Ca6Sn2ON (Fm-3m, no. 225) / PBEsol + spin-orbit coupling / phonon energy ħω below which 50% of the resistivity ρ(77 K) arises: 12 meV